Computed values

Q: What does r2SCAN give for In2Ba3 (C2/c) (remark: metallic, and in good metals electrons carry most of the heat)?
A: The Pugh's ductility index (B/G) is 2.28, the speed of longitudinal sound waves is 2.58 km s⁻¹, the transverse wave speed c_T is 1.36 km s⁻¹, the average sound velocity is 1.52 km s⁻¹, the Debye temperature (Θ_D) is 130 K and the theoretical minimum κ_L is 0.24 W/m·K.

Q: What does r2SCAN give for ZnPt4La2Ge3 (P-4m2)?
A: The Zn NQCC (absolute value) is 5.31 MHz and the highest pure quadrupole resonance frequency of zinc is 1.59 MHz.

Task: estimate the r2SCAN+U result for Bi2CeO4Te (P4/mmm).
Answer: density of states at the Fermi energy 0.32 per eV per atom

Q: What does PBEsol give for 2H-CuYO2 (P63/mmc) (-0.8% uniaxial strain along [0001])?
A: The minimum optical phonon frequency ω_min at the Γ point (imaginary modes negative) is 34.34 cm^-1, the mean electronic dielectric constant ε_∞ is 5.076, the orientationally averaged refractive index in the long-wavelength limit is 2.253 and the refractive index difference n_e − n_o is -0.140.

Task: estimate the r2SCAN result for Al2Au4Ba3 (C2/m).
Answer: absorptive part of the interband relative permittivity at 0.5 eV 69, absorptive part of the interband relative permittivity at 0.75 eV 50, absorptive part of the interband relative permittivity at 1 eV 31, absorptive part of the interband relative permittivity at 1.25 eV 23, absorptive part of the interband relative permittivity at 1.5 eV 18 and absorptive part of the interband relative permittivity at 2 eV 11

Q: What does r2SCAN+SOC give for holes in stibiocolumbite (NbSbO4)?
A: The thermoelectric power (TEP) at 600 K with doping of 1e+18 per cubic centimetre is 745 μV K⁻¹, the thermoelectric power (TEP) at 600 K with doping of 1e+19 per cubic centimetre is 547 μV K⁻¹, the thermoelectric power (TEP) at 600 K with doping of 1e+20 per cubic centimetre is 348 μV K⁻¹ and the thermoelectric power (TEP) at 600 K with doping of 1e+21 per cubic centimetre is 149 μV K⁻¹.

Task: estimate the r2SCAN+rVV10 result for AcCuAs2 (I4/mmm).
Answer: magnetic moment per atom 0.00 μ_B/atom

Task: estimate the r2SCAN+U result for Pt2NiF8 (C2/m).
Answer: b-axis hole mass m_h,b 4.3 m₀, hole eff. mass (2° from bc-plane normal) 4.5 m₀ and m_h at 2° to [001] 19 m₀

Task: estimate the r2SCAN result for Pd6MnY (P4/mmm).
Answer: Bader volume averaged over Y sites 13.0 Å3, Bader volume averaged over Mn sites 11.1 Å3 and Bader volume averaged over Pd sites 17.4 Å3

Q: What does r2SCAN give for NiIrW2 (Pmm2) (-3% uniaxial strain along [100]) (remark: without LO-TO splitting)?
A: The top zone-centre optical mode is 229 cm^-1.

Task: estimate the r2SCAN+rVV10 with HSE06 band edges result for Pnma PbBr2(001) grown on R-3m KLaTe2(0001).
Answer: hole barrier from PbBr2 into KLaTe2 -2.99 eV

Task: estimate the PBEsol+SOC result for SnHf2C MAX phase (P63/mmc).
Answer: plasma energy ħω_p along a 5.4 eV and c-axis plasma frequency 3.6 eV